Simulation summary

- tetragonal CaLaAg (space group #107): rMS-RPBEl ΔE_f -0.15 eV/atom
- Sc0.5Zr0.5Ir3B4 (space group #176), randomly mixed alloy: DFT (r2SCAN) ΔE_f -0.60 eV/atom
- tetragonal La2Zn2Sn (space group #127): DFT (r2SCAN) ΔE_f -0.56 eV/atom
- cubic Li2CdIn (space group #225): DFT (LDA) ΔE_f -0.34 eV/atom
- tetragonal Cu2GeS4 (space group #121): DFT (r2SCAN) ΔE_f -0.30 eV/atom
- Na3LaSm2Se6 (space group C2/m): r²SCAN+rVV10 ΔE_f -1.99 eV/atom
- monoclinic SrVSbO6 (space group #8): DFT (r2SCAN) ΔE_f -2.39 eV/atom
- tetragonal YNi2Al2 (space group #139): DFT (r2SCAN) ΔE_f -0.59 eV/atom